DFT results

crystal	space group	theory	remark	result
Na2Ca3Cl8	C2/m	r²SCAN+rVV10	-	unit cell volume (26 atoms) 712.1 Å³
KNaTl2Si2	P4mm, tetragonal	PET-OMat-S (machine-learned potential)	-	unit cell volume 175.2 Å³; number of formula units Z 1; volume per atom 29.20 Å³
Hg5S2Se2Te	R3m, rhombohedral	DFT (PBEsol)	-	unit cell volume (hexagonal axes) 854.2 Å³; number of atoms in the cell 30
Mg2Co2Si3	C2/m, monoclinic	DFT (r2SCAN)	-	unit cell volume (14 atoms) 191.9 Å³
IrAgIn2	Pmmm	PET-MAD-S 1.6 (machine-learned potential)	doubtful: it relaxed to a cell whose proportions differ from the given one's by over 8%	unit cell volume 72.99 Å³; number of formula units Z 1
InSbSe	Pm, monoclinic	rVV10	-	unit cell volume (Z = 2) 206.4 Å³
Y2TlAs	P6_3/mmc, hexagonal	BEEF-vdW	-	unit cell volume (Z = 2) 225.6 Å³
dreyerite (bismuth vanadate)	-	PET-OMat-S+D3(BJ) (machine-learned potential)	-	unit cell volume (Z = 4) 349.5 Å³
TaW3	R-3m, rhombohedral	DFT (PBEsol)	-	unit cell volume (hexagonal axes, Z = 9) 595.7 Å³; volume per atom 16.55 Å³
Ti2PtSe6	C2/m, monoclinic	vdW-DF-C09	-	unit cell volume (18 atoms) 396.5 Å³
HfTi2	P6/mmm, hexagonal	DFT (r2SCAN)	-	unit cell volume 57.42 Å³; number of formula units Z 1; volume per atom 19.14 Å³
CrVTe2I	Pnma, orthorhombic	DFT (r2SCAN)	-	unit cell volume (20 atoms) 561.0 Å³
titanium orthosilicate	F-43m, cubic	LAK	-	unit cell volume 496.1 Å³; number of formula units Z 4
AgTlSe2	I-4m2, tetragonal	SevenNet-l3i5 (machine-learned potential)	doubtful: it relaxed to a cell whose proportions differ from the given one's by over 8%	unit cell volume (Z = 2) 207.5 Å³
Ti2Cl3Br3	Amm2, orthorhombic	rev-vdW-DF2	-	unit cell volume 414.7 Å³; number of formula units Z 2; volume per atom 25.92 Å³
La2Tc3O9	C2/c, monoclinic	hybrid DFT (HSE06)	-	unit cell volume 723.0 Å³; number of atoms in the cell 56; volume per atom 12.91 Å³
niobium pentoxide	P2_1/m, monoclinic	PBE+D3(BJ)	-	unit cell volume (Z = 2) 179.3 Å³; volume per atom 12.81 Å³
SrCaIr4Ge4	Cmmm, orthorhombic	SCAN	-	unit cell volume 361.0 Å³; number of atoms in the cell 20; volume per atom 18.05 Å³
RbZn4As3	P4/mmm, tetragonal	PBEsol+D3(BJ)	-	unit cell volume 164.4 Å³; number of atoms in the cell 8
Mn3GeO6	R3	hybrid DFT (HSE06)	-	unit cell volume (hexagonal axes) 309.0 Å³; number of formula units Z 3; volume per atom 10.30 Å³
pyrite-type ruthenium disulfide	Pa-3, cubic	DFT (PBEsol)	-	unit cell volume (12 atoms) 173.8 Å³
RbCd4As3	P4/mmm, tetragonal	DFT (r2SCAN)	-	unit cell volume 217.8 Å³; number of formula units Z 1
SiO2	P6422	DFT (PBEsol)	-	unit cell volume 124.7 Å³; number of atoms in the cell 9
SrBi2O4	C2/m, monoclinic	vdW-DF-C09	-	unit cell volume (Z = 4) 489.1 Å³